Computed values

compound & symmetry & functional & total magnetization [μB per formula unit] \\
\hline
V$_3$W$_2$Os$_3$ & No. 6 & r²SCAN & 0.00 \\
Cs2PdI4 & P4/mmm & r²SCAN+rVV10 & 0.00 \\